{"compound": "FeCoNi3", "space_group": "Cmcm", "method": "PET-OMat-S (machine-learned potential)", "Voigt–Reuss–Hill shear modulus [GPa]": 92.15, "aggregate Young's modulus Y (VRH) [GPa]": 236.4, "Poisson's ratio (Hill)": 0.283, "polycrystalline longitudinal sound velocity [km/s]": 5.878, "aggregate shear-wave velocity V_S [km/s]": 3.234, "Debye temperature from elastic constants [K]": 483.1}